Computed values

[r2SCAN+U+rVV10] FeAuCl5 (P-1): average volume of iron atoms by Bader partitioning = 11.3 Å3, average volume of gold atoms by Bader partitioning = 22.6 Å3, average volume of chlorine atoms by Bader partitioning = 29.8 Å3
[r2SCAN meta-GGA] BaPd4F12 (Im-3m): average volume of barium atoms by Bader partitioning = 21.4 Å3, average volume of palladium atoms by Bader partitioning = 13.5 Å3, average volume of fluorine atoms by Bader partitioning = 14.4 Å3
[r2SCAN+U] PuFr2O5 (P4/mmm): average volume of francium atoms by Bader partitioning = 40.1 Å3, average volume of plutonium atoms by Bader partitioning = 12.6 Å3, average volume of oxygen atoms by Bader partitioning = 16.7 Å3
[r2SCAN meta-GGA] CuPbAsS3 (Pmn21): average volume of lead atoms by Bader partitioning = 25.1 Å3, average volume of copper atoms by Bader partitioning = 13.3 Å3, average volume of arsenic atoms by Bader partitioning = 22.8 Å3, average volume of sulfur atoms by Bader partitioning = 25.8 Å3
[r2SCAN meta-GGA] SrMg3C4O12 (R32): average volume of strontium atoms by Bader partitioning = 16.0 Å3, average volume of magnesium atoms by Bader partitioning = 4.7 Å3, average volume of carbon atoms by Bader partitioning = 2.9 Å3, average volume of oxygen atoms by Bader partitioning = 14.0 Å3
[r2SCAN meta-GGA] MgCo2IrC (P4/mmm): average volume of magnesium atoms by Bader partitioning = 5.2 Å3, average volume of cobalt atoms by Bader partitioning = 12.8 Å3, average volume of iridium atoms by Bader partitioning = 20.6 Å3, average volume of carbon atoms by Bader partitioning = 7.9 Å3
[r2SCAN+rVV10] SrSbAs (Pm): average volume of strontium atoms by Bader partitioning = 19.7 Å3, average volume of antimony atoms by Bader partitioning = 34.9 Å3, average volume of arsenic atoms by Bader partitioning = 31.6 Å3
[r2SCAN meta-GGA] AlZn2AuSr (Imm2): average volume of strontium atoms by Bader partitioning = 18.9 Å3, average volume of gold atoms by Bader partitioning = 31.6 Å3, average volume of zinc atoms by Bader partitioning = 19.8 Å3, average volume of aluminum atoms by Bader partitioning = 13.8 Å3